Calculated properties

## InPd8Zn2 (space group Immm)
r2SCAN results
abs. cross section per particle volume (small sphere in water, 400–700 nm): 18 μm²/μm³
abs. cross section per particle volume (small sphere in water, 700–1350 nm): 5.0 μm²/μm³

## CoTi9W4 (space group P63/mmc)
r2SCAN results
abs. cross section per particle volume (small sphere in water, 400–700 nm): 12 μm²/μm³
abs. cross section per particle volume (small sphere in water, 700–1350 nm): 3.9 μm²/μm³

## AlFe6Ti5 (space group Immm)
r2SCAN results
abs. cross section per particle volume (small sphere in water, 400–700 nm): 6.5 μm²/μm³
abs. cross section per particle volume (small sphere in water, 700–1350 nm): 1.9 μm²/μm³

## HfPdZr2 (space group P4/mmm)
r2SCAN results
abs. cross section per particle volume (small sphere in water, 400–700 nm): 17 μm²/μm³
abs. cross section per particle volume (small sphere in water, 700–1350 nm): 3.8 μm²/μm³

## Al2BaInMg (space group Imm2)
r2SCAN results
abs. cross section per particle volume (small sphere in water, 400–700 nm): 13 μm²/μm³
abs. cross section per particle volume (small sphere in water, 700–1350 nm): 5.4 μm²/μm³

## AgAu2Zn6 (space group C2/m)
r2SCAN results
abs. cross section per particle volume (small sphere in water, 400–700 nm): 12 μm²/μm³
abs. cross section per particle volume (small sphere in water, 700–1350 nm): 2.5 μm²/μm³

## Ti4NiZn5 (space group P4/mmm)
r2SCAN results
abs. cross section per particle volume (small sphere in water, 400–700 nm): 16 μm²/μm³
abs. cross section per particle volume (small sphere in water, 700–1350 nm): 6.4 μm²/μm³

## Ba2Cu3LiSb4 (space group P-4m2)
r2SCAN results
abs. cross section per particle volume (small sphere in water, 400–700 nm): 13 μm²/μm³
abs. cross section per particle volume (small sphere in water, 700–1350 nm): 12 μm²/μm³

## Ag2Zn2Ga (space group C2/c)
r2SCAN results
abs. cross section per particle volume (small sphere in water, 400–700 nm): 9.6 μm²/μm³
abs. cross section per particle volume (small sphere in water, 700–1350 nm): 3.6 μm²/μm³

## ScNiRuIn (space group F-43m)
r2SCAN results
abs. cross section per particle volume (small sphere in water, 400–700 nm): 15 μm²/μm³
abs. cross section per particle volume (small sphere in water, 700–1350 nm): 6.1 μm²/μm³

## Ba2InGaN (space group P21/m)
r2SCAN+rVV10 results
abs. cross section per particle volume (small sphere in water, 400–700 nm): 22 μm²/μm³
abs. cross section per particle volume (small sphere in water, 700–1350 nm): 7.8 μm²/μm³

## CaLaPt10 (space group Pmmm)
r2SCAN results
abs. cross section per particle volume (small sphere in water, 400–700 nm): 15 μm²/μm³
abs. cross section per particle volume (small sphere in water, 700–1350 nm): 4.0 μm²/μm³